Simulation summary

Crystal & Symmetry & Case & Theory & Remark & Result \\
\hline
monoclinic CsHgI$_2$F & P2$_1$/m & - & r2SCAN+rVV10 & - & convex hull distance ΔE$_{hull}$ 19 meV atom⁻¹; cohesion energy 2.44 eV atom⁻¹; ρ 5.66 g/cc; energy of formation including the spin-orbit interaction -1.366 eV atom⁻¹ \\
monoclinic Bi$_3$AsS$_6$ & P2$_1$/m & conduction electrons & r2SCAN + SOC & The undoped crystal's own electrons and holes change the coefficient by 10 μV/K or more up to 10¹⁸ per cm³ at 600 K and up to 10¹⁹ at 900 K, and the second set's often at heavier doping and lower temperature too. Those values hang on the gap, and on giving electrons and holes the same relaxation time. r2SCAN usually makes a gap too narrow. HSE06 gives these bands a gap of 0.95 eV & Seebeck coefficient α for a doping density of 1e+18/cm³ at 900 K -265 uV/K; Seebeck coefficient α for a doping density of 1e+19/cm³ at 900 K -313 uV/K; Seebeck coefficient α for a doping density of 1e+20/cm³ at 900 K -171 uV/K; Seebeck coefficient α for a doping density of 1e+21/cm³ at 900 K -47 uV/K \\
rhombohedral intermetallic Ta$_3$Fe$_4$Ga & R$\bar{3}$m & - & r2SCAN meta-GGA & - & Fermi-level density of states g(E$_F$) in the presence of SOC 0.39 per eV per atom \\
tetragonal palladium platinum sulfide (Pd$_3$PtS$_4$) & P4$_2$/m & - & r2SCAN meta-GGA & - & volume 17.3 Å^3/atom \\
Mn2NiSb6 & P-31m & - & r2SCAN meta-GGA & - & Fermi-level density of states g(E$_F$) in the presence of SOC 0.42 per eV per atom \\
orthorhombic calcium palladium germanide (Ca$_3$Pd$_2$Ge$_7$) & Cmmm & - & r2SCAN meta-GGA & - & width of the hyperbolic frequency range 0.00 eV; mean interband ε″ (800–2500 nm) 39 \\
tetragonal scandium zirconium titanium oxide (ScZr$_2$TiO) & P4/mmm & - & r2SCAN meta-GGA & - & bulk modulus B 122 GPa \\
BiGaF6 & R-3 & - & r2SCAN meta-GGA & - & mean atoms-in-molecules (AIM) basin volume for Bi 17.5 Å³; mean atoms-in-molecules (AIM) basin volume for Ga 6.4 Å³; mean atoms-in-molecules (AIM) basin volume for F 15.4 Å³ \\